Computed values

1. Al6Co5Ag [Cmmm, no. 65]: DFT (PBEsol) (remark: another spin order may be lower) total magnetic moment 2.12 μB per formula unit